## CuCrTaO₆ [P4₂nm]
HSE06 results
calculated least direct gap: 1.39 eV
calculated band gap with spin-orbit coupling: 1.39 eV